| Crystal | Symmetry | System | Theory | Result |
|---|---|---|---|---|
| D019 InNi3 | - | uniaxial ε_[1-100] = -2.4%, ε_⊥ = 0 | r2SCAN meta-GGA | mean distance to the nearest neighbour 2.491 Å; shortest distance from Ni to its first shell of neighbours 2.456 Å; longest distance from Ni to its first shell of neighbours 2.823 Å |
| (10-11) rhombohedral SnMgP surface | No. 166 | film thickness 7.6 Å | r2SCAN meta-GGA | mean distance to the nearest neighbour 2.487 Å; distance between the film's outermost nuclei 6.797 Å; shortest distance between two atoms 2.457 Å |
| (010) monoclinic BiLaO2Se surface | No. 11 | film thickness 4.1 Å | HSE06 hybrid DFT | mean distance to the nearest neighbour 2.303 Å; distance between the film's outermost nuclei 2.107 Å; shortest distance between two atoms 2.093 Å |
| (100) tetragonal InBa2O3F surface | No. 129 | film thickness 8.3 Å | r2SCAN meta-GGA | mean distance to the nearest neighbour 2.298 Å; distance between the film's outermost nuclei 6.603 Å; shortest distance between two atoms 2.060 Å |
| hexagonal Pt3Nb | No. 194 | lattice parameters set to NbIr3 values | r2SCAN meta-GGA | mean distance to the nearest neighbour 2.731 Å; mean distance from the Pt site to its 12 nearest neighbours 2.759 Å |
| (100) monoclinic GaAg2Y8 surface | No. 12 | film thickness 8.4 Å | r2SCAN meta-GGA | mean distance to the nearest neighbour 2.934 Å; distance between the film's outermost nuclei 6.424 Å; shortest distance between two atoms 2.776 Å |
| orthorhombic GaPd | No. 62 | lattice parameters set to PdSn values | DFT (PBEsol) | mean distance to the nearest neighbour 2.639 Å; mean distance from the Ga site to its 6 nearest neighbours 2.692 Å |
| monoclinic Nb3WS7Te | No. 6 | under biaxial strain of +2.4% in the (001) plane, other dimensions fixed | r²SCAN+rVV10 | mean distance to the nearest neighbour 2.486 Å; shortest distance from W to its first shell of neighbours 2.407 Å; longest distance from W to its first shell of neighbours 2.446 Å |
| pyrite-type lead dioxide | No. 205 | uniaxial ε_[111] = +3%, ε_⊥ = 0 | r2SCAN meta-GGA | mean distance to the nearest neighbour 2.205 Å; shortest distance from Pb to its first shell of neighbours 2.196 Å; longest distance from Pb to its first shell of neighbours 2.250 Å |
| tetragonal Ti4C | No. 141 | lattice parameters set to V4C values | r2SCAN meta-GGA | mean distance to the nearest neighbour 2.059 Å; mean distance from the Ti site to its first shell of neighbours 2.059 Å |
| tetragonal calcium zirconate | No. 140 | lattice parameters set to SrZrO3 values | HSE06 hybrid DFT | mean distance to the nearest neighbour 2.191 Å; mean distance from the Ca site to its 8 nearest neighbours 2.718 Å |
| trigonal AlPSiS | No. 156 | 2D sheet, 2 monolayers | HSE06+D3 | mean distance to the nearest neighbour 2.282 Å; height between the outermost atoms 12.46 Å; mean spacing of the layers 7.984 Å |